DFT results

δ-SrSiO3(100), top layer O, then O and Sr by r2SCAN => filled surface states above valence top 0.96 eV, empty surface states below conduction bottom 0.39 eV, tensile surface stress averaged over directions 0.8 N/m
hexagonal Zn2Mo3O8(10-10) [P63mc], top layer 2 O, then Zn2O2 by r2SCAN+U => filled surface states above valence top 1.28 eV, tensile surface stress averaged over directions -1.4 N/m
orthorhombic Sr2InAlS5(010) [Cmc21], top layer InS, then S by r2SCAN => filled surface states above valence top 0.55 eV, empty surface states below conduction bottom 0.20 eV, tensile surface stress averaged over directions 0.2 N/m
SrBr2 [Pnma], (001) surface, ending in half a plane of Br over Sr, half a plane of Br and 2 Br by r2SCAN+rVV10 => filled surface states above valence top 0.40 eV, tensile surface stress averaged over directions 0.1 N/m